DFT-PBE predicts that a sheet of ScBiSb2Te6 has a ΔE_mix vs. isostructural 2D BiSbTe3 and 2D ScSbTe3 of 1.735 meV atom⁻¹.